Calculated properties

We ran vdW-DF2 on palladium (I4/mmm, #139) and found that its unit cell volume is 34.50 Å³, its number of atoms in the cell is 2 and its volume per atom is 17.25 Å³.
We ran r2SCAN on Y3Si6N11 (P4bm, #100) and found that its unit cell volume (40 atoms) is 475.2 Å³.
We ran PBE on L12-ordered AuFe3 and found that its unit cell volume is 54.23 Å³ and its number of atoms in the cell is 4.
We ran MACE-MPA-0+D3(BJ) (machine-learned potential) on Al5InN6 (P31m) and found that its unit cell volume (12 atoms) is 134.0 Å³.
When TaBiOF6 (P21/m, #11) is calculated with r2SCAN, the unit cell volume is 255.2 Å³ and the number of formula units Z is 2.
We ran BLYP on IrLaYSr2 (P4/mmm, #123) and found that its unit cell volume is 198.7 Å³, its number of formula units Z is 1 and its volume per atom is 39.73 Å³.
When InAg (P4/mmm, #123) is calculated with SevenNet-0 (machine-learned potential) (remark: doubtful: it relaxed to a cell whose proportions differ from the given one's by over 8%), the unit cell volume (2 atoms) is 42.07 Å³.
We ran HSEsol on delafossite palladium cobaltate and found that its unit cell volume (hexagonal axes) is 118.4 Å³ and its number of atoms in the cell is 12.
We ran r2SCAN on MoTiN2 (P63/mmc, #194) and found that its unit cell volume (8 atoms) is 77.84 Å³ and its volume per atom is 9.730 Å³.
We ran LDA on chlorogermane (Cmc21, #36) and found that its unit cell volume (Z = 4) is 270.8 Å³.
When Ge3Sn11 (R3m, #160) is calculated with PBEsol, the unit cell volume (hexagonal axes, 42 atoms) is 1354 Å³ and the volume per atom is 32.24 Å³.
When C26H26S2 (P-1, #2) is calculated with r²SCAN+D3(BJ), the unit cell volume is 490.8 Å³ and the number of atoms in the cell is 54.
We ran LDA on Ga2In (R-3m, #166) and found that its unit cell volume (hexagonal axes) is 197.1 Å³, its number of atoms in the cell is 9 and its volume per atom is 21.90 Å³.
We ran r2SCAN on Mn4CaC3 (P4/mmm, #123) and found that its unit cell volume is 91.28 Å³ and its number of formula units Z is 1.
We ran r2SCAN on In3GaAs3Sb (Pm) and found that its unit cell volume is 229.3 Å³, its number of atoms in the cell is 8 and its volume per atom is 28.66 Å³.
When indium dibromide (Pnna, #52) is calculated with PBEsol, the unit cell volume is 827.8 Å³ and the number of atoms in the cell is 24.